Computed values

HSEsol gives wurtzite BeTe a net magnetization of 0.00 μ_B/atom.
r2SCAN+rVV10 predicts that monoclinic RbNbCl6 (C2/c, monoclinic) has a net magnetization of 0.00 μ_B/atom.
r2SCAN+U gives triclinic NaPuGe2Br8 (P-1, triclinic) a net magnetization of 0.42 μ_B/atom.
r2SCAN+U gives TlCrWO6 (P312) a net magnetization of 0.00 μ_B/atom.
r2SCAN gives trigonal ZnNi2Se3 (P-3m1, trigonal) a net magnetization of 0.00 μ_B/atom.
HSE06 predicts that L12 LuPt3 has a net magnetization of 0.09 μ_B/atom.
r2SCAN gives orthorhombic Sc3Se2S (Immm, orthorhombic) a net magnetization of 0.00 μ_B/atom.
r2SCAN+U gives hexagonal RaSr3Mn4O12 (P-6m2, hexagonal) a net magnetization of 0.00 μ_B/atom.
TM predicts that tetragonal Mn2CoNi9 (P4/mmm, tetragonal) has a net magnetization of 1.19 μ_B/atom.
r2SCAN+U predicts that trigonal LiMgMoCl6 (P-31c, trigonal) has a net magnetization of 0.00 μ_B/atom.
HSE06+D3 predicts that trigonal HgSb4Te7 (P-3m1, trigonal) has a net magnetization of 0.00 μ_B/atom.
r2SCAN predicts that MgNiRh14 (P4/mmm) has a net magnetization of 0.18 μ_B/atom.
r2SCAN predicts that CeEuAgSi3 (Fmmm) has a net magnetization of 0.17 μ_B/atom.
HSE06 predicts that Pt3AlNi4 (Pmm2) has a net magnetization of 0.53 μ_B/atom.
r2SCAN+rVV10 predicts that tetragonal Rb2IrBr2Cl4 (I4/mmm, tetragonal) has a net magnetization of 0.11 μ_B/atom.
r2SCAN predicts that orthorhombic Y8Mg (Fmmm, orthorhombic) has a net magnetization of 0.00 μ_B/atom.